{"compound": "cubic Mg3NZr3", "space_group": "Fd-3m", "method": "r2SCAN", "E_f [eV per atom]": -0.51}
{"compound": "tetragonal Cu4Pd", "space_group": "I4/m", "system": "under uniaxial strain of +0.75% in the [001] direction", "method": "PBEsol", "minimum optical phonon frequency ω_min at the Γ point (imaginary modes negative) [cm⁻¹]": 149.0}
{"compound": "trigonal AsO6PdSr", "space_group": "P312", "method": "r2SCAN", "ε_2^inter(3 eV)": 4.2, "ε_2^inter(5 eV)": 3.0}
{"compound": "hexagonal Mg17Sr2", "space_group": "P6_3/mmc", "system": "at a temperature of 600 K", "method": "r2SCAN", "remark": "metallic, and in good metals electrons carry most of the heat; the lattice part leaves out scattering by electrons, so may be too high", "lattice thermal conductivity (κ_l) along [100] [W/(m·K)]": 1.0, "lattice thermal conductivity along the b axis [W/(m·K)]": 1.0, "lattice thermal conductivity along [001] [W/(m·K)]": 1.1}
{"compound": "tetragonal Ba2Cd4GeSi3Sr2", "space_group": "I4mm", "method": "LDA", "E_f [eV per atom]": -0.46}
{"compound": "PrNiO3", "space_group": "R-3c", "method": "r2SCAN+U", "ε_2^inter(3 eV)": 2.5, "ε_2^inter(5 eV)": 1.1}
{"compound": "hexagonal GaInO7Zn4", "space_group": "P6_3/mmc", "system": "Zn vacancy hopping, ion charge: 2, path: the easiest", "method": "r2SCAN on a learned potential's paths", "activation barrier for hopping [eV]": 1.16}
{"compound": "Ca2Ru2Al", "space_group": "Immm", "method": "r2SCAN", "plasma energy [eV]": 4.60, "rms Fermi velocity ⟨v_F²⟩^(1/2) [×10⁵ m/s]": 6.34, "ρ_0 × λ [×10⁻¹⁶ Ω m²]": 15.6, "minimum unscreened plasma frequency [eV]": 2.10, "maximum plasma energy ħω_p [eV]": 6.23, "ρλ along the most favorable axis [×10⁻¹⁶ Ω m²]": 9.23}
{"compound": "monoclinic F5GeH", "space_group": "Cc", "method": "r2SCAN+rVV10", "electron effective mass at 15° from [10−1] [m0]": 0.75, "effective electron mass in the b direction [m0]": 0.80, "electron effective mass at 21° from [101] [m0]": 0.88}
{"compound": "scandium vanadate (100)/thallium indium ditelluride (110)", "method": "r2SCAN+rVV10 with HSE06 band edges", "valence band step from the substrate to the film [eV]": -3.80, "conduction band step from the substrate to the film [eV]": -0.577}
{"compound": "orthorhombic Ir3La2Sb4", "space_group": "Pnma", "system": "(100)-oriented surface, terminated by a half layer of La over Sb", "method": "r2SCAN", "outward shift δz of outer La atoms with respect to mid-slab [Å]": -0.34}
{"compound": "hexagonal B2PTa3", "space_group": "P6_3/mmc", "method": "r2SCAN", "ρλ product along the least favorable axis [×10⁻¹⁶ Ω m²]": 42.4}
{"compound": "junction between gallium nitride and InxGa1−xN (x = 0.25) grown on GaN(10−10)", "method": "HSE06 + spin-orbit coupling", "remark": "this method failed a lab check: barrier for holes", "valence band step from the second layer to the first layer [eV]": -0.204}
{"compound": "orthorhombic CrF6Sr2", "space_group": "Cmce", "method": "SevenNet-0 (machine-learned potential)", "minimum optical phonon frequency ω_min at the Γ point (imaginary modes negative) [cm⁻¹]": 28.12}
{"compound": "orthorhombic Ga4LaSc3", "space_group": "Pmma", "method": "r2SCAN", "free-carrier plasma energy without interband screening [eV]": 3.13, "unscreened plasma energy (minimum over polarisation directions) [eV]": 2.96, "energy of the lowest-lying plasmon [eV]": 13.70, "solar absorptivity of the opaque material [%]": 42, "luminous transmittance of a 10 nm thick film [%]": 18, "width of the photon-energy range with hyperbolic dispersion [eV]": 0.00}
{"compound": "trigonal Al2O11Ta6", "space_group": "P-3m1", "system": "temperature: 300", "method": "r2SCAN", "largest eigenvalue of κ_lat (r2SCAN, phonon BTE, T = 300 K) [W/(m·K)]": 30.00, "directionally averaged lattice thermal conductivity κ_l at 300 K for a monoisotopic composition (Peierls–Boltzmann equation, r2SCAN) [W/(m·K)]": 26.07, "Γ_4ph/Γ_total of heat-carrying phonons at 300 K (r2SCAN, BTE) [%]": 1.6, "phonon MFP at 50% of cumulative κ_L at 300 K from the Boltzmann transport equation with r2SCAN [nm]": 200.3, "κ_ph,a (300 K, r2SCAN BTE) [W/(m·K)]": 30.00, "BTE-calculated b-direction phonon thermal conductivity κ_ph at 300 K in r2SCAN [W/(m·K)]": 30.00}